Pb6HgS6Se (space group R3m) by PBEsol -> cell volume V (hexagonal axes, Z = 3) 1370 Å³
barium titanium niobium oxide Ba2TiNbO6 (space group Fm-3m) by r²SCAN+U -> volume of the unit cell 531.6 Å³, number of atoms in the cell 40